According to PBEsol, tetragonal NbCo2B2 (I4/mmm) has a frequency of the lowest Γ-point optical mode (negative values denote imaginary frequencies) of 182.2 cm-1, a basal-plane ρe-ph at 300 K of 18.52 μΩ cm, an e-ph resistivity at 300 K (I ∥ c) of 7.919 μΩ cm, a λep of 0.337 and an electronic mean free path ℓ at 300 K of 6.117 nm.
According to HSE06, cubic TaFeAuAl (F-43m) (remark: not the ground state) has a bulk modulus B0 of 163 GPa.
According to HSE06 + SOC, conduction-band electrons in triclinic Sr2BiV3O11 (P-1) (remark: The electrons are so heavy that they may hop rather than move in bands, which the calculation assumes) has a S (300 K, doping 1e+18 cm⁻³) of -729 uV/K, a S (300 K, doping 1e+19 cm⁻³) of -530 uV/K, a S (300 K, doping 1e+20 cm⁻³) of -332 uV/K and a S (300 K, doping 1e+21 cm⁻³) of -137 uV/K.
According to r2SCAN, orthorhombic Sc3IrO (Cmcm) has a modulus of rigidity (G) of 55.3 GPa, an E-modulus of 146 GPa, a Poisson ratio of 0.32, a D_calc of 7.07 g cm⁻³, a bulk modulus B of 131 GPa and a universal anisotropy of 0.47.